Q: What does r2SCAN+U shifted to the HSE06 gap give for Ba4 Mo3 O12 Y1 (Immm, No. 71)?
A: The computed optical absorption onset relative to Eg is 0.19 eV, the photon energy hν at the 10 per micron onset of direct absorption is 1.52 eV, the α at 589 nm (direct transitions only) is 16 per μm and the ideal solar cell efficiency η (thickness L = 0.5 μm, direct absorption) is 23.3 %.